ordered Mg$_{0.75}$Hg$_{0.25}$Te (P$\bar{4}$3m) was studied in r²SCAN+rVV10, where its bulk modulus at 300 K equals 39 GPa, its heat capacity at constant pressure at 300 K equals 47.4 J/(mol K) and its specific heat at 300 K equals 0.242 J/(g K).
When AgGaS2 (I-42d) is measured, the bulk modulus is 67 GPa (chalcopyrite) and the heat capacity is 97.6 J/(mol K) (292 K). tetragonal silver gallium sulfide (AgGaS2) was studied in r2SCAN, where its bulk modulus at 300 K equals 66 GPa, its heat capacity at constant pressure at 300 K equals 91.6 J/(mol K) and its specific heat at 300 K equals 0.378 J/(g K).
Within r2SCAN, B4 Cr3 (Immm) is found to have a bulk modulus at 300 K of 202 GPa, a heat capacity at constant pressure at 300 K of 118.3 J/(mol K), a specific heat at 300 K of 0.593 J/(g K) and an electrons part of heat capacity of 2.1 J/(mol K).